- NaFe4As12 in Im-3, no. 204, double counting: fixed, bands: r2scan, kelvin: 600: r2SCAN+DMFT at 600 K with a fixed double counting magnetic-ion character at the poorer band edge in DMFT, set to 0 if gapless or if a wide band determines the gap 0.00 %, electronic heat capacity coefficient by DMFT 104 mJ/(mol K²)
- K7Ti8Te16 in R-3m, no. 166, double counting: fixed, bands: pbesol, kelvin: 600: PBEsol+DMFT at 600 K with a fixed double counting magnetic-ion character at the poorer band edge in DMFT, set to 0 if gapless or if a wide band determines the gap 0.00 %, electronic heat capacity coefficient by DMFT 143 mJ/(mol K²)
- Co4GaGe3 in R3, no. 146: r2SCAN+DMFT at 600 K with a fixed double counting magnetic-ion character at the poorer band edge in DMFT, set to 0 if gapless or if a wide band determines the gap 0.00 %, electronic heat capacity coefficient by DMFT 28.24 mJ/(mol K²)
- AuBe5-type HfNi5: r2SCAN+DMFT at 600 K with a fixed double counting magnetic-ion character at the poorer band edge in DMFT, set to 0 if gapless or if a wide band determines the gap 0.00 %, electronic heat capacity coefficient by DMFT 23.16 mJ/(mol K²)
- MgCoGa in Imma, no. 74: PBEsol+DMFT at 600 K with a fixed double counting magnetic-ion character at the poorer band edge in DMFT, set to 0 if gapless or if a wide band determines the gap 0.00 %, electronic heat capacity coefficient by DMFT 20.04 mJ/(mol K²)
- Zr5NiSb3 in P63/mcm, no. 193: PBEsol+DMFT at 600 K with a fixed double counting magnetic-ion character at the poorer band edge in DMFT, set to 0 if gapless or if a wide band determines the gap 0.00 %, electronic heat capacity coefficient by DMFT 18.18 mJ/(mol K²)
- Hf2ZrNi4Si4 in Immm, no. 71: r2SCAN+DMFT at 600 K with a fixed double counting magnetic-ion character at the poorer band edge in DMFT, set to 0 if gapless or if a wide band determines the gap 0.00 %, electronic heat capacity coefficient by DMFT 4.15 mJ/(mol K²)
- Co2Rh3 in P-3m1, no. 164, double counting: fixed, bands: r2scan, kelvin: 600: r2SCAN+DMFT at 600 K with a fixed double counting magnetic-ion character at the poorer band edge in DMFT, set to 0 if gapless or if a wide band determines the gap 0.00 %, electronic heat capacity coefficient by DMFT 41.5 mJ/(mol K²)